Computed values

crystal; symmetry; system; theory; remark; result
Na2Sr(CO3)2; R-3; -; r²SCAN; -; "me* in the ab plane 0.64 m_e; electron m* (∥ c) 0.61 m_e"
Rb2AgAs3Se6; P21/c; Ba substitutional on Rb, 4e position (0.28, 0.63, 0.61), grown under conditions most conducive to this defect; r²SCAN+rVV10 with HSE06 band edges; further charges may be stable; defect formation energy ΔHD,q (q = +1, EF = EV) -0.38 eV
BaPdAgSb2; I-4m2; -; r²SCAN+rVV10; -; volume 25.6 Å^3/atom
WCoP (100); Pnma; top layer W, then Co; r²SCAN; -; γ_surf 2.34 J/m²
Rb2FeF5; Pnma; -; r²SCAN+U; -; "EFG tensor eigenvalue Vzz for Fe -3.46 ×10²¹ V/m²; (Vxx − Vyy)/Vzz at the Fe site 0.57"
Zr3Pt; Pm-3n; -; r²SCAN; -; "unscreened free-electron (Drude) plasma energy 3.88 eV; lowest plasmon frequency 12.93 eV; localized surface plasmon resonance quality factor −ε1/ε2 at 633 nm 0.28; solar absorptance αs (opaque) 34 %; T_lum (film thickness 10 nm) 16 %; ⟨ε2^inter⟩ (800–2500 nm) 52"
In2Ge2Te7; Fd-3m; -; SevenNet-0 (machine-learned potential); -; formation energy per atom -0.01 eV atom⁻¹
Sr4Mg3Ag; P4/mmm; -; r²SCAN; -; "stiffness matrix element C11 33.7 GPa; stiffness matrix element C12 16.6 GPa; stiffness matrix element C13 18.3 GPa; stiffness matrix element C33 29.4 GPa; stiffness matrix element C44 15.9 GPa; stiffness matrix element C66 17.4 GPa"
Li2CeMnCl8; P2/m; -; r²SCAN+U+rVV10; -; volume 23.8 Å^3/atom
La3Pt7B2; R-3m; -; r²SCAN; -; "N(EF) with SOC 0.40 per eV per atom; SOC-corrected cohesive energy 5.94 eV atom⁻¹"
MgGaSb; Pnma; -; r²SCAN; -; worst-axis ρ0λ 192 ×10⁻¹⁶ Ω m²
silver vanadium phosphorus oxide (Ag2VO2(PO4)); C2/m; -; r²SCAN with spin–orbit coupling; The holes are so heavy that they may hop rather than move in bands, which the calculation assumes; undoped thermopower S at 900 K with relaxation time inversely proportional to the DOS -540 μV/K